First-principles data

Within r2SCAN0, SrGeSe2 [Cm] is found to have a cell volume V (8 atoms) of 227.7 Å³.
Within mBEEF, Li<sub>3</sub>Nb<sub>3</sub>FeOs<sub>2</sub>Sn<sub>3</sub> [Imm2, orthorhombic] is found to have a cell volume V (24 atoms) of 358.6 Å³.
Mg6PdIn2 [P-62m] was studied in vdW-DF-cx, where its cell volume V (9 atoms) equals 193.2 Å³.
TiPtSi [Pnma] was studied in r2SCAN, where its cell volume V equals 177.0 Å³ and its number of atoms in the cell equals 12.
half-Heusler MgPtSb [F-43m] was studied in r2SCAN+rVV10, where its cell volume V equals 246.6 Å³ and its number of formula units Z equals 4.
Within r2SCAN, HfSiC<sub>2</sub> [P3m1, trigonal] is found to have a cell volume V (16 atoms) of 209.4 Å³ and a volume per atom of 13.09 Å³.
the Ta-Ti-W compound TaTiW<sub>2</sub> [Fm-3m, cubic] was studied in vdW-DF2, where its cell volume V (Z = 4) equals 280.6 Å³.
Within r2SCAN, La3CoAl [R3] is found to have a cell volume V (hexagonal axes) of 1698 Å³, a number of formula units Z of 12 and a volume per atom of 28.30 Å³.
Ag2SnGeCl6 [R3] was studied in WC, where its cell volume V (hexagonal axes) equals 746.4 Å³, its number of atoms in the cell equals 30 and its volume per atom equals 24.88 Å³.
Ti<sub>3</sub>Se<sub>4</sub> (titanium selenide) [C2/m, monoclinic] was studied in PBEsol, where its cell volume V equals 262.2 Å³ and its number of atoms in the cell equals 14.
Within vdW-DF-C09, ZrWN (zirconium tungsten nitride) [Cm, monoclinic] is found to have a cell volume V of 245.6 Å³, a number of formula units Z of 6 and a volume per atom of 13.64 Å³.
Within r2SCAN, the Y-Cu-Zn-Ga compound YCu<sub>2</sub>ZnGa [Imm2, orthorhombic] is found to have a cell volume V of 168.0 Å³ and a number of atoms in the cell of 10.
RbKNa<sub>4</sub>P<sub>2</sub> (rubidium potassium sodium phosphide) [P4/mmm, tetragonal] was studied in r2SCAN, where its cell volume V equals 190.3 Å³ and its number of atoms in the cell equals 8.
MoFeIr2 [P4/mmm] was studied in r2SCAN+SOC, where its cell volume V (Z = 1) equals 53.93 Å³.
Within r2SCAN, In<sub>2</sub>ScAlO<sub>6</sub> (indium scandium aluminum oxide) [R3, rhombohedral] is found to have a cell volume V (hexagonal axes) of 336.9 Å³ and a number of formula units Z of 3.
CoPdAu2Ni3 [Imm2] was studied in EAM (force field), where its cell volume V equals 187.1 Å³, its number of formula units Z equals 2 and its volume per atom equals 13.36 Å³.